Calculated properties

| crystal | space group | functional | scandium electric field gradient (V$_{zz}$) [×10²¹ V/m²] | electric field gradient asymmetry η at the scandium nucleus | Sc quadrupolar coupling magnitude [MHz] | highest nuclear quadrupole resonance frequency of scandium [MHz] | aluminum electric field gradient (V$_{zz}$) [×10²¹ V/m²] | electric field gradient asymmetry η at the aluminum nucleus |
|---|---|---|---|---|---|---|---|---|
| ScAlB$_4$ | Cmmm, #65 | DFT (r2SCAN) | -0.70 | 0.14 | 3.74 | 0.800 | 0.32 | 0.14 |